DFT results

When Ag$_7$CrF$_{12}$ (space group R$\bar{3}$, #148) is calculated with HSE06, the calculated energy gap for one spin direction is 3.36 eV.
When Ag$_3$SnF$_8$ (space group C222, #21) is calculated with HSE06, the calculated energy gap for one spin direction is 2.94 eV.
When FePdIrO$_6$ (space group P$\bar{3}$1c, #163) is calculated with HSE06, the calculated energy gap for one spin direction is 1.55 eV.
When CuZn$_2$MnS$_4$ (space group I$\bar{4}$2m, #121) is calculated with HSE06, the calculated energy gap for one spin direction is 3.73 eV.
When Eu$_5$Zr$_3$S$_{12}$ (space group P$\bar{6}$2m, #189) is calculated with HSE06, the calculated energy gap for one spin direction is 2.03 eV.
We ran HSE06 on Cs$_9$Tl$_4$O$_3$ (space group I23, #197) and found that its calculated energy gap for one spin direction is 0.62 eV.
We ran HSE06 on lithium chromium uranium telluride (Li3Cr2UTe6) (space group #12) and found that its calculated energy gap for one spin direction is 1.98 eV.
We ran HSE06 on CsCuCmS3 (space group Cmcm) and found that its calculated energy gap for one spin direction is 3.96 eV.